Task: estimate the DFT (PBEsol) result for the (001) facet of ZrSi$_{2}$O$_{6}$ (space group C2/c) (7.6 Å thick layer).
Answer: surface ionization potential (IP) 6.61 eV

Task: estimate the DFT (PBEsol) result for CdIrF6 (space group R-3) (on the lattice of HgIrF6).
Answer: polycrystalline shear wave velocity 1.495 km/s and Debye temperature from elastic constants 202.8 K

Q: What does r2SCAN+U give for a random alloy of CaV0.75Sn0.25O3 (space group Pnma)?
A: The E$_{f}$ is -2.84 eV atom⁻¹.

Q: What does BEEF-vdW give for a 2D sheet of RhPoBr (space group C2/m) (layer count 3)?
A: The cleavage energy E$_{cl}$ is 0.20 J/m^2.